DFT results

Task: estimate the r²SCAN result for Ga2AlP2As (Cm).
Answer: distance from aluminum to the closest atom in its first coordination shell 2.363 angstrom and largest Al–ligand distance in the first coordination shell 2.426 angstrom